Computed values

When zirconium niobium manganese germanide (ZrNbMn2Ge2) (P4mm, No. 99) (at the lattice parameters of ZrNbV2Ge2) is calculated with r²SCAN, the mean nearest-neighbour distance is 2.596 angstrom and the average Mn-site bond length (8 nearest neighbors) is 2.559 angstrom.

When holes in BaS3 (P-421m) is calculated with HSE06 with spin–orbit coupling, the peak thermoelectric power factor per relaxation time at 300 K is 11 ×10¹⁰ W/(m K² s), the peak thermoelectric power factor per relaxation time at 600 K is 33 ×10¹⁰ W/(m K² s) and the peak thermoelectric power factor per relaxation time at 900 K is 44 ×10¹⁰ W/(m K² s).

When rubidium strontium niobium oxide (RbSr2Nb3O10) (P4/mmm, No. 123) is calculated with r²SCAN, the compression modulus is 100 GPa.

We ran HSE on the (100) surface of CaPbO3 (Pnma) (11.8 Å film) and found that its E_surf is 1.01 J/m².

We ran r²SCAN on SrCu2In3 (Cmcm) and found that its formation energy from the elements is -0.27 eV per atom.

When R-3 Pd20Te7(10-11)/Pm-3m ScAl3(111) is calculated with r2SCAN+rVV10, the work of separation is 3.26 J/m², the d_min (film–substrate) is 2.39 angstrom and the Φ(film) − Φ(substrate) is 0.46 eV.

We ran r2SCAN+rVV10 on SrCa3Pd2 (C2/m) and found that its worst-axis ρ_0λ is 32.4 ×10⁻¹⁶ Ω m².

We ran r²SCAN on Ca2BN2 (I4/mmm) and found that its magnitude of e²qQ/h at the B site is 3.64 MHz, its highest zero-field quadrupole resonance frequency of the B nuclei is 1.82 MHz, its EFG tensor eigenvalue V_zz for N is -0.43 ×10²¹ V/m², its nitrogen electric field gradient (EFG) asymmetry parameter is 0.00, its magnitude of e²qQ/h at the N site is 0.211 MHz and its highest zero-field quadrupole resonance frequency of the N nuclei is 0.159 MHz.